crystal; space group; method; result
CuK3Ge4; Pmmn; GGA-PBE; "unit cell volume 483.8 Å³; number of atoms in the cell 16"
orthorhombic BaGe2; -; r2SCAN+rVV10; "unit cell volume 718.6 Å³; number of formula units Z 8"
Zn3HgMg3S7; R3m; HSE06; unit cell volume (hexagonal axes, Z = 3) 920.1 Å³
CsSb3F10; C2/m; r2SCAN+rVV10; "unit cell volume (Z = 2) 531.7 Å³; volume per atom 18.99 Å³"
α-quartz SiO2; P3121; GGA-PBEsol; unit cell volume (9 atoms) 116.1 Å³
IrHfGe; P-6m2; MACE-MPA-0 (machine-learned potential); "unit cell volume 50.15 Å³; number of formula units Z 1; volume per atom 16.72 Å³"
AuAgK2H6; I4/mmm; r²SCAN; unit cell volume (20 atoms) 286.1 Å³
Zn2CuNb; Cmmm; r²SCAN; "unit cell volume 113.2 Å³; number of atoms in the cell 8"
LaCo2PtAl2; Cccm; HSE06; "unit cell volume 387.5 Å³; number of formula units Z 4"
A-site-ordered perovskite Sn4Cu3SrO12; -; GGA-PBEsol; unit cell volume (40 atoms) 458.0 Å³
rhombohedral perovskite TiHgO3; R-3c; r2SCAN+U; unit cell volume (hexagonal axes, Z = 6) 343.5 Å³
Al2MgS4; I-4; r2SCAN+rVV10; "unit cell volume (Z = 2) 305.1 Å³; volume per atom 21.79 Å³"